Cs2Hg3Se4 in Ibam was studied in r2SCAN+rVV10, where its maximum phonon frequency equals 245 cm-1, its highest long-wavelength LO phonon frequency ωLO equals 245 cm-1, its DOS-weighted average phonon frequency ωav equals 88 cm-1, its Debye temperature from the mean phonon frequency equals 169 K, its maximum phonon gap width Δω_max equals 37 cm-1 and its vibrational zero-point energy equals 16.4 meV atom⁻¹. Within r2SCAN with HSE06 band edges, the oxygen vacancy in tetragonal strontium lanthanum platinum oxide (SrLa2PtO5) in P4/mbm (2b position, fractional coordinates 0, 0, 0.5, optimal growth conditions for forming the defect) (remark: further charges may be stable; The perfect crystal gains by a distortion that a defect or a carrier set off in another calculation, so it is probably unstable at 0 K, and these numbers are for the undistorted form) is found to have a charge-state +2 formation energy (EF at the VB maximum) of -0.93 eV and a charge-state 0 formation energy (EF at the VB maximum) of 2.11 eV.